First-principles data

Within DFT (r2SCAN), monoclinic Ac2C2Te (space group C2/c) is found to have a magnetic moment of 0.00 μB per formula unit.